Simulation summary

According to r2SCAN, for the best-conducting or the mean polarisation, Pd4 Rb1 Si4 [I4/m, No. 87] has a photon energy at which the imaginary part of the interband dielectric function reaches 1 (highest-conductivity polarization or polarization average) of 0.61 eV and an energy of the first plasmon for the polarisation of highest conductivity or averaged over polarisations of 11.99 eV.
According to r2SCAN+U, As2 Mn1 O7 [P21, No. 4] (remark: the magnetic order is undecided) has a magnetic moment per atom of 0.00 Bohr magnetons per atom.
At the GGA-PBEsol level, rock-salt barium telluride [Fm-3m, No. 225] shows a G_Hill of 18.00 GPa, a Hill-averaged Young's modulus of 45.49 GPa, an elastic constant C11 of 78.56 GPa, an elastic constant C12 of 8.76 GPa and an elastic constant C44 of 11.17 GPa.
According to r2SCAN+U, Ce1 Cu2 F8 Rb1 [I422, No. 97] (remark: the magnetic order is undecided) has a max. atomic moment of 0.80 Bohr magnetons and a magnetic polarization J of 0.06 T.
At the PET-OMat-S (machine-learned potential) level, ordered Sc0.5In0.5N [P3m1, No. 156] shows a cell volume per atom of 15.3 A^3/atom.
According to HSE, Rb2(NO2)(OH)·H2O [Pm, No. 6] has a calculated bandgap of 4.31 eV.
According to GGA-PBE, a two-dimensional (2D) nanosheet of S1 Se1 Sn1 (remark: doubtful) has a valence band maximum below the vacuum level of 6.09 eV.
At the r²SCAN level, Cu1 Ir1 Li2 Zn2 [P3m1, No. 156] shows a mass density of 8.43 g/cc, a cohesive energy per atom of 3.08 eV atom⁻¹ and a DOS at E_F of 0.26 per eV per atom.